{"formula": "Nb5Mo3", "sg": "Pmm2, #25", "xc": "PET-OMat-S (machine-learned potential)", "unit cell volume [Å³]": 138.0, "number of atoms in the cell": 8}
{"formula": "ordered Si0.125Ge0.875", "sg": "Cm, #8", "xc": "GFN1-xTB (tight binding)", "unit cell volume (16 atoms) [Å³]": 384.3, "volume per atom [Å³]": 24.02}
{"formula": "AgPdSn2", "sg": "P-3m1, #164", "xc": "r2SCAN", "unit cell volume [Å³]": 86.09, "number of atoms in the cell": 4}
{"formula": "PdPb3Bi2", "sg": "I4/mcm", "xc": "optB86b-vdW", "unit cell volume [Å³]": 1370, "number of formula units Z": 8}